With hybrid DFT (HSE06), we obtain for B1 Mn1 O3 (R-3, #148) a calculated direct band gap of 1.79 eV.